DFT results

| compound | symmetry | system | functional | remark | result |
|---|---|---|---|---|---|
| Re10Ta5TiN24 | C2/m, no. 12 | - | DFT (PBEsol) | - | formation energy from the elements -0.55 eV atom⁻¹ |
| FePt(001) [P4/mmm]/Bi2TeO6(010) [Cmce] contact | - | - | r2SCAN+rVV10 with HSE06 band edges | this method failed a lab check: a barrier's change between two metals on one substrate | n-type Schottky barrier height 0.415 eV; p-type Schottky barrier height 2.55 eV |
| La(H2PO2)3 | P-1 | - | r2SCAN meta-GGA | - | root mean square displacement (RMSD) of P along the crystallographic a axis at 298 K 0.121 angstrom; b-axis RMS displacement of P at 298 K 0.125 angstrom; u_rms,∥c(P, 298 K) 0.125 angstrom; root mean square displacement (RMSD) of O along the crystallographic a axis at 298 K 0.137 angstrom; b-axis RMS displacement of O at 298 K 0.137 angstrom; u_rms,∥c(O, 298 K) 0.142 angstrom |
| InCdPSe | R3m, no. 160 | - | r2SCAN+rVV10 | - | pressure coefficient of the highest-frequency mode 7.2 cm-1/GPa; Grüneisen parameter of the highest-frequency mode 1.46; minimum mode Grüneisen parameter γ_min (ω ≥ 50 cm-1) 0.9; B0 62 GPa |
| HoKRb2F6 | P21/c, no. 14 | - | r2SCAN meta-GGA | - | avg. Bader charge (Rb) 0.91 e; avg. Bader charge (K) 0.89 e; avg. Bader charge (Ho) 2.33 e; avg. Bader charge (F) -0.84 e |
| NaCl-type neodymium(III) nitride | - | - | HSE06 hybrid DFT | - | ε∞ 11.2; refractive index 3.35; birefringence 0.000; below-gap reflectance 0.291; electronic polarizability αe 6.32 Å³ per formula unit |
| monolayer h-BN on Ru(10-10) | - | - | r2SCAN+rVV10 | - | unrelaxed W_sep 0.772 J/m2; vertical separation dz at the interface 2.653 angstrom; contact work function 4.881 eV; ΔE_vac on adding the sheet -1.225 eV |
| Cr2Th2C3 | C2/m, no. 12 | - | r2SCAN meta-GGA | - | nearest-neighbour Cr–C distance 1.99 angstrom; nearest-neighbour Th–C distance 2.43 angstrom |
| CsGeSbTe3 | P21/m, no. 11 | - | r2SCAN+rVV10 shifted to the HSE06 gap | - | calculated E_onset − Eg 0.33 eV; direct absorption onset at α = 10 μm⁻¹ 1.59 eV; α_direct at λ = 589 nm 30 per μm; maximum theoretical PV efficiency for a 0.5-micrometer-thick absorber (direct absorption only) 22.5 % |
| Rh3PdTe6 | R3, no. 146 | - | r2SCAN meta-GGA | - | unscreened Drude plasma energy 2.65 eV; minimum Drude plasma frequency over polarization directions 2.59 eV; energy of the lowest-lying plasmon 18.44 eV; opaque-surface solar absorptance α_sol 45 %; daylight transmittance of a 10 nm film 21 %; spectral width of the hyperbolic regime 0.00 eV |
| Ba3OSeS | P21/m, no. 11 | - | r2SCAN+rVV10 | - | G 15.5 GPa; modulus of elasticity 38.4 GPa; Poisson's coefficient ν 0.24; ρ_calc 4.43 g/cc; K 22.2 GPa; A^U 1.6 |
| GeSi2O6 | C2/c, no. 15 | - | r2SCAN meta-GGA | - | average volume per atom 14.4 Å³ per atom |
| Sn2ZnCdAs4 | I-4, no. 82 | temperature: 300 K | r2SCAN+rVV10 | - | heat-carrier mean free path (median) 270 nm; median group velocity of heat-carrying phonons 2.2 km/s; median phonon lifetime (heat-carrying modes) 120 ps |
| T-yttrium orthotantalate | I41/a, no. 88 | native Ta interstitial | HSE06 hybrid DFT | further charges may be stable | charge-state transition level (+1/0) referenced to the VBM 4.80 eV; charge-state transition level (+1/0) under the CBM 1.25 eV; charge-state transition level (0/-1) referenced to the VBM 4.96 eV; charge-state transition level (0/-1) under the CBM 1.09 eV |
| CdZnSb2 | Pca21 | temperature: 600, bands: hse06, carriers: electrons, doping: 19 | strained cells' stresses (r2SCAN+rVV10) | - | P-wave modulus (AMSET input) 84 GPa |
| C5H9NS2 | P-1, no. 2 | - | r2SCAN+rVV10 | - | formation energy from the elements -0.13 eV atom⁻¹ |